Simulation summary

Mo2TiS8 (P-3m1, No. 164) was studied in r²SCAN+D3(BJ) (remark: doubtful: the result may have an error that comes from the set-up or the analysis), where its electron band mass equals 1.27 m₀.
Within r²SCAN+SOC, Zn2IrTa (F-43m, No. 216) (remark: doubtful: the gap is so narrow that the bands may be inverted) is found to have an electron band mass of 0.87 m₀.
IrRb2CsH6 (Fm-3m, No. 225) was studied in r2SCAN, where its electron band mass equals 0.86 m₀.
Within r²SCAN+rVV10, α-MoO3 (Pnma, No. 62) is found to have an electron band mass of 1.10 m₀.
Within r²SCAN+rVV10, MoW3Se4S4 (P-6m2, No. 187) is found to have an electron band mass of 0.44 m₀.
NbInO4 (C2/m, No. 12) was studied in r2SCAN, where its electron band mass equals 2.50 m₀.
Within r²SCAN+rVV10, Ba2LaAg5Se6 (C2/m) is found to have an electron band mass of 0.75 m₀.
Within BLYP+U+D3(BJ), CuAg2C3N3Se2S (Cm) is found to have an electron band mass of 0.52 m₀.
IrSrNaH6 (F-43m, No. 216) was studied in r2SCAN, where its electron band mass equals 0.54 m₀.
Within LDA, C2H4P4 (Cc, No. 9) (remark: doubtful) is found to have an electron band mass of 1.62 m₀.
NaSH (P21/m, No. 11) was studied in r2SCAN, where its electron band mass equals 0.38 m₀.
Cr2Ca3Ba3N8 (P212121, No. 19) was studied in r2SCAN, where its electron band mass equals 1.80 m₀.
CaC2 (Immm, No. 71) was studied in r2SCAN, where its electron band mass equals 0.64 m₀.
Within r2SCAN, AuLi3O3 (P42/mnm, No. 136) is found to have an electron band mass of 1.60 m₀.
C10H20MgO12 (P-1, No. 2) (at 0.5 GPa) was studied in r²SCAN+D3(BJ), where its electron band mass equals 2.03 m₀.
Within r2SCAN, GaN is found to have an electron band mass of 0.19 m₀. In the lab, it shows an electron mass of 0.2 m_e (wurtzite, 300 K).